Simulation summary

Compound	Symmetry	System	Method	Result
BaPd₂Zn intermetallic	Pmmn, no. 59	-	SevenNet-l3i5 (machine-learned potential)	B_0 42 GPa
Ir₇Pd₃ intermetallic	P-6m2, no. 187	(0001)-oriented surface	r²SCAN	γ_surf 1.48 J m-2